Calculated properties

Q: What does r2SCAN give for Ge<sub>6</sub>TaTi<sub>2</sub> (C222)?
A: The elastic constant (C44) is 93.1 GPa, the elastic constant (C55) is 95.6 GPa and the elastic constant (C66) is 116 GPa.